We ran r2SCAN+rVV10 with HSE06 band edges on P213 RhSi(100) on I41/amd ZrSiO4(110) (remark: this method failed a lab check: a barrier's change between two metals on one substrate) and found that its barrier height ΦBn is 1.60 eV and its barrier height ΦBp is 4.89 eV.